DFT results

Compound, Symmetry, System, Theory, Remark, Thermopower at 900 K for a doping level of 1e+18 cm⁻³ [uV/K], Thermopower at 900 K for a doping level of 1e+19 cm⁻³ [uV/K], Thermopower at 900 K for a doping level of 1e+20 cm⁻³ [uV/K], Thermopower at 900 K for a doping level of 1e+21 cm⁻³ [uV/K]
GeSiSe3, C2/m, hole-type charge carriers, r2SCAN + spin-orbit coupling, "The undoped crystal's own electrons and holes change the coefficient by 10 μV/K or more up to 10¹⁸ per cm³ at 900 K, and the second set's often at heavier doping and lower temperature too. Those values hang on the gap, and on giving electrons and holes the same relaxation time. r2SCAN usually makes a gap too narrow. HSE06 gives these bands a gap of 1.55 eV", 602, 469, 272, 74
CaTiGeO5, C2/c, hole-type charge carriers, HSE06 + spin-orbit coupling, -, 840, 642, 443, 245